{"formula": "orthorhombic ZrTi2Ge", "sg": "No. 63", "xc": "r2SCAN", "D_calc [g/cm3]": 5.97, "energy relative to competing phases [meV atom⁻¹]": 4, "atomization energy per atom [eV per atom]": 5.35, "total DOS at the Fermi energy [per eV per atom]": 0.69}
{"formula": "Cu3Sc2IrO6", "sg": "C2/m", "xc": "r2SCAN+U", "D_calc [g/cm3]": 6.38, "energy relative to competing phases [meV atom⁻¹]": 84}
{"formula": "cubic Au17Al12", "sg": "No. 217", "xc": "PBEsol", "D_calc [g/cm3]": 12.72, "energy relative to competing phases [meV atom⁻¹]": 203, "total DOS at the Fermi energy [per eV per atom]": 0.35}
{"formula": "monoclinic CaSeO3", "sg": "No. 14", "xc": "r2SCAN", "D_calc [g/cm3]": 3.91, "energy relative to competing phases [meV atom⁻¹]": -84, "atomization energy per atom [eV per atom]": 4.66}
{"formula": "rhombohedral Nb2InC", "sg": "No. 166", "experiment": "Nb2InC (P63/mmc): density 8.3 g/cm³", "xc": "r2SCAN", "D_calc [g/cm3]": 7.96, "atomization energy per atom [eV per atom]": 6.20, "total DOS at the Fermi energy [per eV per atom]": 0.429}
{"formula": "orthorhombic ordered NbAs0.5P0.5", "sg": "No. 31", "xc": "r2SCAN", "D_calc [g/cm3]": 6.99, "atomization energy per atom [eV per atom]": 5.62, "total DOS at the Fermi energy [per eV per atom]": 0.369}
{"formula": "a-HfScOx (Hf:Sc = 65:35)", "xc": "r2SCAN+rVV10", "remark": "a learned potential made the glass", "material density [g/cm3]": 7.64}
{"formula": "wurtzite CdO", "experiment": "CdO (Fm-3m): cohesive energy 148 kcal/mol, or 3.209 eV per atom; CdO (rock-salt, Fm-3m): density 8.15 g/cm³", "xc": "r2SCAN", "D_calc [g/cm3]": 6.57, "atomization energy per atom [eV per atom]": 3.12}
{"formula": "hexagonal Pt2AsTe", "sg": "No. 187", "xc": "r2SCAN", "D_calc [g/cm3]": 12.4}
{"formula": "CaPbTe2", "sg": "R-3m", "xc": "r2SCAN+rVV10", "D_calc [g/cm3]": 6.25, "energy relative to competing phases [meV atom⁻¹]": 25, "atomization energy per atom [eV per atom]": 3.76}
{"formula": "a-Al-Si-Hf-O-N (cation ratio Al:Si:Hf = 49:28:23, N/(N+O) = 0.43)", "xc": "r2SCAN+rVV10", "remark": "a learned potential made the glass", "material density [g/cm3]": 4.96}
{"formula": "tetragonal Gd3Te4", "sg": "No. 139", "xc": "r2SCAN+rVV10", "D_calc [g/cm3]": 6.97, "energy relative to competing phases [meV atom⁻¹]": 23, "atomization energy per atom [eV per atom]": 4.87, "total DOS at the Fermi energy [per eV per atom]": 0.30}
{"formula": "tetragonal Sr2Ag3AlSn4", "sg": "No. 115", "xc": "r2SCAN", "D_calc [g/cm3]": 6.58}
{"formula": "a-TaNbLaOx (Ta:Nb:La = 62:24:14)", "xc": "r2SCAN+rVV10", "remark": "a learned potential made the glass", "material density [g/cm3]": 6.68}
{"formula": "hexagonal LaSbSiO6", "sg": "No. 182", "xc": "r2SCAN", "D_calc [g/cm3]": 5.63, "energy relative to competing phases [meV atom⁻¹]": 28, "atomization energy per atom [eV per atom]": 5.83}
{"formula": "tetragonal Ti5Bi4", "sg": "No. 87", "xc": "r2SCAN", "D_calc [g/cm3]": 8.28}
{"formula": "monoclinic Zr8C2N", "sg": "No. 12", "xc": "r2SCAN+rVV10", "D_calc [g/cm3]": 6.39, "energy relative to competing phases [meV atom⁻¹]": 105, "atomization energy per atom [eV per atom]": 6.88, "total DOS at the Fermi energy [per eV per atom]": 0.62}
{"formula": "hexagonal ScTiZr6", "sg": "No. 187", "xc": "r2SCAN", "D_calc [g/cm3]": 5.845, "average nearest-neighbour interatomic distance [Å]": 3.129, "lattice parameter a [Å]": 6.436, "lattice parameter c [Å]": 5.069, "mean distance between the titanium site and the 12 closest atoms [Å]": 3.167}
{"formula": "SrHCl", "sg": "P4/nmm", "experiment": "density 3.48 g/cm³ (PbClF type, 298 K)", "xc": "r2SCAN+rVV10", "D_calc [g/cm3]": 3.57, "energy relative to competing phases [meV atom⁻¹]": -55, "atomization energy per atom [eV per atom]": 3.75}
{"formula": "cubic Zn11P6S2", "sg": "No. 217", "xc": "r2SCAN+rVV10", "D_calc [g/cm3]": 4.66, "energy relative to competing phases [meV atom⁻¹]": 45, "atomization energy per atom [eV per atom]": 2.78}
{"formula": "hexagonal Co2Ir3", "sg": "No. 194", "xc": "r2SCAN", "D_calc [g/cm3]": 17.62, "energy relative to competing phases [meV atom⁻¹]": 14, "atomization energy per atom [eV per atom]": 6.15, "total DOS at the Fermi energy [per eV per atom]": 0.65}
{"formula": "a-AlSnInGaOx (Al:Sn:In:Ga = 34:32:20:14)", "xc": "r2SCAN+rVV10", "remark": "a learned potential made the glass", "material density [g/cm3]": 5.42}
{"formula": "tetragonal CaAuAlSi2", "sg": "No. 119", "xc": "r2SCAN", "D_calc [g/cm3]": 5.700, "average nearest-neighbour interatomic distance [Å]": 2.599, "lattice parameter a [Å]": 4.269, "lattice parameter c [Å]": 10.24, "mean distance between the gold site and the 4 closest atoms [Å]": 2.550}
{"formula": "tetragonal Th2COTe", "sg": "No. 119", "xc": "r2SCAN", "D_calc [g/cm3]": 9.16, "energy relative to competing phases [meV atom⁻¹]": -46, "atomization energy per atom [eV per atom]": 6.96}